Computed values

Compound; Space group; Case; Theory; Remark; Result; measured
Cu2 Se1 Te2 Ti1; Cmc2₁; -; DFT-LDA; doubtful: it includes the strain energy of another functional's geometry; formation energy from the elements -0.3 eV/atom; -
Ca3 Pd1 Sb2; Pnma; -; r2SCAN+rVV10; -; "E_above_hull 0.0 meV atom⁻¹; E_coh 3.91 eV/atom; density ρ 4.74 g/cm^3; energy of formation including the spin-orbit interaction -1.130 eV/atom"; -
Cl6 Li1 Sc1 Tl2; Fm3̄m; -; r2SCAN+rVV10; -; "Sc–Cl nearest-neighbor distance 2.47 Å; Li–Cl nearest-neighbor distance 2.50 Å; Tl–Cl nearest-neighbor distance 3.51 Å"; -
Al0.625Ga0.375As0.875P0.125/GaAs0.3125P0.4375Sb0.25 on GaAs(001); -; -; HSE06+SOC; -; "conduction band offset E_c(GaAs₀.₃₁₂₅P₀.₄₃₇₅Sb₀.₂₅) − E_c(Al₀.₆₂₅Ga₀.₃₇₅As₀.₈₇₅P₀.₁₂₅) 0.031 eV; valence band offset E_v(Al₀.₆₂₅Ga₀.₃₇₅As₀.₈₇₅P₀.₁₂₅) − E_v(GaAs₀.₃₁₂₅P₀.₄₃₇₅Sb₀.₂₅) -0.571 eV; theoretical E_g(Al₀.₆₂₅Ga₀.₃₇₅As₀.₈₇₅P₀.₁₂₅) 1.949 eV; theoretical E_g(GaAs₀.₃₁₂₅P₀.₄₃₇₅Sb₀.₂₅) 1.409 eV"; -
Ca2 O7 Sb2; Imma; holes; r2SCAN+SOC; -; "maximum PF/τ at 300 K 14 ×10¹⁰ W/(m K² s); maximum PF/τ at 600 K 23 ×10¹⁰ W/(m K² s); maximum PF/τ at 900 K 26 ×10¹⁰ W/(m K² s)"; -
Au1 Br6 Rb3; Immm; -; r2SCAN+rVV10; -; formation energy from the elements -1.3 eV/atom; -
Ba1 F6 Pb1; R3̄; vacancy on the F sublattice; HSE06 hybrid DFT; -; "(+1/0) donor level above the valence band 3.92 eV; (+1/0) donor level below the conduction band 1.45 eV; (0/−1) acceptor level above the valence band 3.96 eV; (0/−1) acceptor level below the conduction band 1.41 eV"; -
In4 La3 Sc1; P4/mmm; -; r2SCAN meta-GGA; -; "number of 5s electrons per indium atom in filled states 1.2; In 5s-band center vs. E_F (occupied states) -5.50 eV; number of 5p electrons per indium atom in filled states 2.1; In 5p-band center vs. E_F (occupied states) -1.79 eV"; -
Al2 Ba3 Ge1 Si1; C2/c; -; r2SCAN meta-GGA; -; "average DOS within approximately ±0.4 eV of the Fermi level 0.416 states/eV per atom; energy relative to the Imm2 ordering -0.225 meV atom⁻¹"; -
FrRbSO4; P3m1; -; r2SCAN meta-GGA; -; "E_above_hull 23 meV atom⁻¹; density ρ 4.77 g/cm^3; energy of formation including the spin-orbit interaction -1.990 eV/atom"; -
Al1 Ga1 Se4 Zn1; I4̄; -; r2SCAN meta-GGA; signs depend on the cell's orientation; "r63 (electronic contribution) -2.26 pm/V; r41 (electronic contribution) -2.27 pm/V; r13 (electronic contribution) -0.10 pm/V; r51 (electronic contribution) -0.10 pm/V"; -
As2 Se3; C2/m; -3% strain applied along the [100] axis; rVV10; without LO-TO splitting; top zone-centre optical mode 225 cm-1; -
CsRbZnBr4; P21/m; -; r2SCAN+rVV10 shifted to the HSE06 gap; -; "threshold energy for direct absorption of 1 per micrometer 5.09 eV; theoretical optical absorption onset relative to E_g 0.08 eV; threshold energy for direct absorption of 10 per micrometer 5.78 eV; absorption coefficient at 589 nm from direct transitions 0.00 per μm; ideal solar cell efficiency η (thickness L = 0.5 μm, direct absorption) 0.0 %"; -
GaSb-I; -; defect pair of substitutional Si on the Sb site and H in an interstitial position; HSE06 hybrid DFT; the host may rearrange around H_i(-1); binding energy for Fermi energy at the conduction band edge (isolated defects minus complex) 0.32 eV; -
KZr(HPO4)(PO4); P2/c; K vacancy, site 2e at 0 0.02 0.25, in the growth that favours it most; r2SCAN with HSE06 band edges; further charges may be stable; defect formation energy E^f for a mid-gap Fermi level 0.08 eV; -
tetragonal ZrO₂ (001)/monoclinic BiVO₄ (010) interface; -; -; r2SCAN+rVV10; -; "separation work 2.09 J/m^2; shortest distance across the interface 2.30 Å; interface dipole -0.101 eV"; -
BiPCl; C2/m; -; r2SCAN+rVV10; -; volume per atom 27 Å³/atom; -
Li1 Lu2 O6 Ru1; P2₁/c; -2.4% strain applied along the [010] axis; r2SCAN meta-GGA; -; "largest single-site spin moment (m_max) 1.763 μB; elastic strain energy 3.535 meV atom⁻¹; uniaxial normal stress (compression negative) -4.312 GPa"; -
ordered Cd₀.₄Hg₀.₄Zn₀.₂Te; I4̄m2; -; r2SCAN meta-GGA; -; volume per atom 34 Å³/atom; -
Dy1 Na1 S2; R3̄m; T = 600 K; r2SCAN meta-GGA; -; "a-axis lattice thermal conductivity 2.4 W/mK; b-axis lattice thermal conductivity 2.4 W/mK; lattice thermal conductivity κ_l in the c direction 1.1 W/mK"; -
Cr1 Se4 Te2 W2; Pc; T = 300 K; r2SCAN+rVV10; "metallic, and in good metals electrons carry most of the heat; the lattice part leaves out scattering by electrons, so may be too high"; "lattice thermal conductivity κ_L of an individual 100 nm crystallite along the a axis 0.49 W/mK; κ_L ∥ b (within one 100 nm grain) 15 W/mK; lattice contribution to the thermal conductivity along c within one grain of size 100 nm 15 W/mK"; -
Ba1 Cr1 Rb1 S4; P2₁/m; -; r2SCAN+rVV10; -; "μ_0M_s 0.061 T; spin polarization at the Fermi level 100 %"; -
ErCrCoSi2; P4/nmm; (113) surface; r2SCAN meta-GGA; -; WF 4.2 eV; -
Cu2WO5; C2/m; -; r2SCAN meta-GGA; -; atomisation energy per atom including spin-orbit effects 5.17 eV/atom; -
La4 O9 Zn3; Pnma; -; r2SCAN meta-GGA; -; "E_above_hull 55 meV atom⁻¹; E_coh 5.72 eV/atom; density ρ 6.68 g/cm^3"; -
Sc2Co5SiB2; P4/mbm; -; r2SCAN meta-GGA; -; "number of 2p electrons per boron atom in filled states 2.7; B 2p-band center vs. E_F (occupied states) -4.24 eV"; -
P3 Sc4; I4̄3d; -; r2SCAN meta-GGA; -; "stiffness coefficient c11 195 GPa; stiffness coefficient c12 60.2 GPa; stiffness coefficient c44 45.6 GPa"; -
Al2 Cu3 Ni2 Pt3; Pm; at the lattice parameters of Ni₂Cu₃Ag₃Al₂; DFT (PBEsol); -; net magnetization 0.1 Bohr magnetons per atom; -
As1 K2 O1 Sn1; P2₁/m; -; r2SCAN+rVV10; -; theoretical band-gap energy 0.0 eV; -
ordered Mg₀.₅Zn₀.₅O; P6̄m2; under 3 GPa pressure; HSE06@PBE; -; theoretical band-gap energy 3.1 eV; Mg0.5Zn0.5O (alloy): band gap = 4.5 eV (film, metastable solid solution)
BaCu2Si2; Cmcm; -; r2SCAN meta-GGA; -; "real part ε_1 of the complex permittivity for 633 nm light -4.0; absorptive part ε_2 of the complex permittivity for 633 nm light 15"; -
CuAs2O6; C2/m; -; r2SCAN meta-GGA; -; theoretical band-gap energy 0.9 eV; -